Calculated properties

formula  space group  method  calculated smallest valence-to-conduction band separation at the same k-point [eV]  calculated band gap with SOC [eV]
NaIn<sub>2</sub>AlF<sub>6</sub>  No. 225  HSE06  4.13  4.10